Simulation summary

Compound; Symmetry; Theory; Remark; Result
Fe8Ga2AlZn; P-1; r2SCAN+rVV10; -; "unit cell volume 145.5 Å³; number of formula units Z 1; volume per atom 12.12 Å³"
Ti2TaRu3; Cmmm; r2SCAN; -; "unit cell volume 178.9 Å³; number of formula units Z 2"
ScTaFe4; F-43m; r2SCAN; -; unit cell volume (Z = 4) 334.3 Å³
PdAg6Au5; Immm; r2SCAN; -; unit cell volume (Z = 2) 410.4 Å³
FeAl6; Cmcm; r2SCAN; -; "unit cell volume 410.5 Å³; number of atoms in the cell 28"
Ru3Ir4Co; Amm2; SevenNet-l3i5 (machine-learned potential); -; unit cell volume (16 atoms) 222.6 Å³
Ni4AgAl5; P4/mmm; PBEsol; -; "unit cell volume 125.5 Å³; number of atoms in the cell 10; volume per atom 12.55 Å³"
Dy3GaO6; Cmc2_1; r2SCAN; -; "unit cell volume 527.6 Å³; number of atoms in the cell 40"
Sc2PdCu; P4/mmm; PBEsol; -; "unit cell volume (Z = 1) 67.98 Å³; volume per atom 16.99 Å³"
In2Ga3P4Sb; Cm; N12; -; "unit cell volume 468.1 Å³; number of formula units Z 2; volume per atom 23.41 Å³"
MgZnO2; P4/mmm; LDA; -; unit cell volume (4 atoms) 36.95 Å³
In3GaN3Sb; Pmm2; r2SCAN; -; unit cell volume (8 atoms) 142.0 Å³
Sn3MgSSe3; R3m; PBEsol; -; unit cell volume (hexagonal axes, 24 atoms) 584.1 Å³
SrPbBrCl3; Pmm2; r2SCAN; -; "unit cell volume (Z = 1) 179.2 Å³; volume per atom 29.86 Å³"
Ca3NiTiO6; R-3c; PBE+U; -; "unit cell volume (hexagonal axes, 66 atoms) 806.5 Å³; volume per atom 12.22 Å³"
CsMg4Sb3; P4/mmm; vdW-DF3-opt1; -; "unit cell volume 249.0 Å³; number of formula units Z 1"
h-barium titanate; -; rigid-ion Morse (force field); -; "unit cell volume 399.3 Å³; number of formula units Z 6"
KVTe3; C2221; TM; doubtful: the cell isn't fully relaxed; "unit cell volume 596.0 Å³; number of atoms in the cell 20"
FeSi2; Cmce; r2SCAN; -; unit cell volume (Z = 16) 586.6 Å³
BaSnGe2; Cmcm; r2SCAN; -; "unit cell volume 449.6 Å³; number of atoms in the cell 16; volume per atom 28.10 Å³"
TaRhPt; Imm2; MS-PBEl; -; "unit cell volume 91.43 Å³; number of atoms in the cell 6"
B2 YCu; -; r2SCAN; -; "unit cell volume (2 atoms) 41.73 Å³; volume per atom 20.86 Å³"
Be3Se2S; C2/m; rev-vdW-DF2; -; unit cell volume (24 atoms) 420.5 Å³
K6Co2O5; P4_2/mnm; PBE+U; -; unit cell volume (Z = 2) 529.9 Å³
TaNb2VS10; Pm; HSE06+D3; -; "unit cell volume 391.1 Å³; number of atoms in the cell 14; volume per atom 27.94 Å³"
CsHS; I4/m; r2SCAN+D3(BJ); -; unit cell volume (Z = 8) 611.6 Å³
cubic BaMoO3; -; HSEsol; -; unit cell volume (5 atoms) 63.26 Å³
PtGa; P6_3/mmc; CHGNet 0.3.0 (machine-learned potential); -; "unit cell volume (4 atoms) 68.81 Å³; volume per atom 17.20 Å³"
AgAlSiS4; I-4; MS0; -; "unit cell volume 311.3 Å³; number of formula units Z 2"
SrTa2S4; Imm2; r2SCAN; -; "unit cell volume (Z = 2) 291.9 Å³; volume per atom 20.85 Å³"
Sr2AcTaN4; Pmn2_1; r2SCAN; -; "unit cell volume 322.6 Å³; number of atoms in the cell 16"
Sr3RhC3P2N; Pm; PBEsol; -; "unit cell volume 408.5 Å³; number of formula units Z 2"